Simulation summary

compound	space group	theory	calculated min. direct gap [eV]
rhombohedral NaLi2Rh3O6	R-3	optB88-vdW	1.462
tetragonal RbNa2TeF	P4/mmm	hybrid DFT (HSE06)	2.346